Calculated properties

| Crystal | Space group | Method | Remark | Lowest spin-wave speed c_min [km/s] |
|---|---|---|---|---|
| FeHf | Pm3̄m, no. 221 | r²SCAN | The state that began with all its spins parallel has lost its moments, and lies 14 meV per spin above this order in r2SCAN, which is far less than parallel spins do in the model. So its spins don't follow the model, and none of these values can be relied on | 38 |